Simulation summary

| crystal | symmetry | system | functional | remark | result |
|---|---|---|---|---|---|
| Rb2Ag2ZrSe4 | #21 | - | HSE06+BSE | - | lowest direct exciton binding energy 0.440 eV |
| Rb2TaBr4Cl2 | C2/m | - | r2SCAN+rVV10 | - | density of states effective mass for electrons 4.5 m_0; effective density of states for electrons at room temperature 2.4e+20 per cm³; gap to the next-higher conduction band in the same spin channel 0.06 eV; hole effective mass 16 m_0; effective hole mass for density of states calculations 12 m_0; N_v at room temperature 1.1e+21 per cm³ |
| CsNaTlBr3 | #11 | - | HSE06 | - | calculated bandgap 4.35 eV |
| Ag2HgSiOTe3 | #8 | - | PBEsol | - | frequency of the lowest Γ-point optical mode (negative values denote imaginary frequencies) 12.83 cm-1 |
| HfPd6Zn5 | #65 | - | r²SCAN | - | volume per atom 14.6 Å3/atom |
| Sr2PdInO6 | #14 | - | r²SCAN | - | incompressibility 148 GPa |
| Sr8Pd3Ag2 | #65 | - | r²SCAN | - | strontium 4d density of states at the Fermi energy per eV per strontium atom 0.48; palladium 4d density of states at the Fermi energy per eV per palladium atom 0.069; silver 4d density of states at the Fermi energy per eV per silver atom 0.024 |
| rubidium hexafluorotungstate(V) | #148 | - | PBEsol | doubtful: the cells may be in different spin or electronic states, so their differences needn't come from the stated change | frequency of the lowest Γ-point optical mode (negative values denote imaginary frequencies) 40.52 cm-1 |
| ZnInF5·7H2O | #2 | - | r2SCAN+rVV10 shifted to the HSE06 gap | - | direct absorption onset at α = 1 μm⁻¹ 7.23 eV; calculated absorption onset relative to the band gap 0.78 eV; direct absorption onset at α = 10 μm⁻¹ 8.67 eV; direct optical absorption coefficient α at λ = 589 nm 0.00 per μm; ideal solar cell efficiency for a 0.5 μm thick absorber with direct absorption only 0.0 % |
| Ho(OH)2Cl | #11 | - | r2SCAN+rVV10 | without LO-TO splitting | highest-frequency Γ mode without LO–TO splitting 3701 cm-1 |
| ordered In0.25Al0.75P | #215 | carriers: holes | a thermal average over PBEsol's bands (fitted to HSE06's, with spin-orbit coupling) | - | conductivity effective mass of holes from the HSE06 band structure 0.747 m_0 |
| La2CoGa7 | #115 | - | r²SCAN | - | Bader partial charge averaged over La sites 1.45 e; Bader partial charge averaged over Co sites -0.29 e; Bader partial charge averaged over Ga sites -0.37 e |
| BaPtSn3 | I4mm | - | r²SCAN | - | Ba 5p orbital occupancy per atom 6.0; centre of gravity of the occupied Ba 5p states with respect to the Fermi energy -13.94 eV; Pt 5d orbital occupancy per atom 9.1; centre of gravity of the occupied Pt 5d states with respect to the Fermi energy -3.58 eV; Sn 5s orbital occupancy per atom 1.6; centre of gravity of the occupied Sn 5s states with respect to the Fermi energy -7.29 eV |
| Ti2Pd9In | P4/mmm | - | r²SCAN | - | In 5p orbital occupancy per atom 1.9; centre of gravity of the occupied In 5p states with respect to the Fermi energy -3.77 eV |
| In2AlAs3 | #20 | point defect Si_As (next to 2 Al and 2 In), substituted fraction x = 1/12 | r²SCAN | - | energy of substitution 2.08 eV |
| CoNiAl6 | P-6m2 | - | r²SCAN | - | DOS within ~0.4 eV of E_F 0.305 states/eV per atom |
| TaIrZn | #63 | - | r²SCAN | - | first-neighbor distance r(Zn–Zn) 2.53 Å; NN Ta–Ir separation 2.63 Å |
| ordered ScSe0.2S0.8 | #166 | - | r²SCAN | - | reflection dip wavelength λ_dip 420 nm; R at the reflectance dip 3 % |
| NbCr | #221 | - | r²SCAN | - | volume-normalized absorption cross section of a small nanosphere in water (400–700 nm) 7.7 μm²/μm³; volume-normalized absorption cross section of a small nanosphere in water (700–1350 nm) 5.7 μm²/μm³ |
| AgInSe0.208S1.792 | #122 | chemically disordered alloy | r2SCAN+rVV10 | - | mixing energy 1.0 meV per atom; Ω (regular solution model) 0.021 eV per shared site; density ρ 5.01 g/cm³; relative volume deviation from Vegard's law -0.1 % |
| plumbous oxide | #186 | two-dimensional crystal, 4-layer | r2SCAN+rVV10 | - | electron band mass 0.59 m_0 |
| Rb2KTlBr6 | #14 | - | r2SCAN+rVV10 | - | hull distance 14 meV per atom; cohesive energy 2.83 eV/atom; density ρ 4.13 g/cm³; formation enthalpy with spin-orbit coupling -1.439 eV/atom |
| Hf2ZrIr2CuAl3 | Amm2 | - | r²SCAN | - | bare plasma frequency ω_pl 3.54 eV; √⟨v_F²⟩ 5.63 ×10⁵ m/s; λ × ρ_0 25.4 ×10⁻¹⁶ Ω m²; min. plasma freq. 1.22 eV; largest principal plasma frequency 5.87 eV; ρ × λ (best axis) 9.87 ×10⁻¹⁶ Ω m² |
| ZrNb2Mo2 | #63 | - | r²SCAN | - | ΔE_f -0.02 eV/atom |
| CeAgTeSe | #166 | - | r2SCAN+rVV10 | - | mean Bader basin volume V_Bader of Ag 23.2 Å^3; mean Bader basin volume V_Bader of Ce 21.8 Å^3; mean Bader basin volume V_Bader of Te 36.6 Å^3; mean Bader basin volume V_Bader of Se 32.9 Å^3 |
| Li2Mg2(SO4)3 | #60 | point defect V_O, Wyckoff position 8d at (0.18, 0.17, 0.74) | HSE06 | further charges may be stable | (2+/+) double donor level above the valence band 1.58 eV; (2+/+) double donor level below the conduction band 6.19 eV; (+/0) donor level above the valence band 1.60 eV; (+/0) donor level below the conduction band 6.17 eV |
| praseodymium tribromide | #176 | p-type conduction | HSE06 | - | Seebeck coefficient S at room temperature and doping concentration 1e+18 cm⁻³ 737 uV/K; Seebeck coefficient S at room temperature and doping concentration 1e+19 cm⁻³ 539 uV/K; Seebeck coefficient S at room temperature and doping concentration 1e+20 cm⁻³ 344 uV/K; Seebeck coefficient S at room temperature and doping concentration 1e+21 cm⁻³ 160 uV/K |
| Ca2RhNiZn | #44 | P = 9 GPa | r²SCAN | - | frequency of the lowest Γ-point optical mode (negative values denote imaginary frequencies) 119.5 cm-1 |
| ScMg2Rh | #63 | - | r²SCAN | - | Sc 3d orbital occupancy per atom 1.9; centre of gravity of the occupied Sc 3d states with respect to the Fermi energy -1.81 eV; Rh 4d orbital occupancy per atom 8.8; centre of gravity of the occupied Rh 4d states with respect to the Fermi energy -2.48 eV |
| KAuUSe3 | #63 | - | r2SCAN+rVV10 | - | calculated bandgap 0.49 eV |
| NbTiMo2 | #216 | - | PBEsol | - | frequency of the lowest Γ-point optical mode (negative values denote imaginary frequencies) 189.9 cm-1; electron-phonon coupling parameter 0.575; electron mean free path at room temperature 5.114 nm |
| ScCd2BiO6 | #146 | - | r²SCAN | - | volume per atom 13.0 Å3/atom |